## AuCu3-type LuPt₃
r2SCAN0 results
cell volume V (4 atoms): 65.60 Å³

## RbNaTlBi (No. 160)
r²SCAN results
unit-cell volume (hexagonal axes): 468.5 Å³
number of atoms in the cell: 12